formula & theory & remark & result \\
\hline
hafnium triselenide/platinum dioxide heterobilayer & HSE06 with r²SCAN's spin-orbit shift & - & calculated energy gap of PtO$_2$ 3.429 eV; calculated energy gap of HfSe$_3$ 1.053 eV \\
tin disulfide/germanium selenide heterobilayer & HSE06 with r²SCAN's spin-orbit shift & unreliable, as it has next to no gap & calculated energy gap of GeSe 1.82 eV; calculated energy gap of SnS$_2$ 2.46 eV \\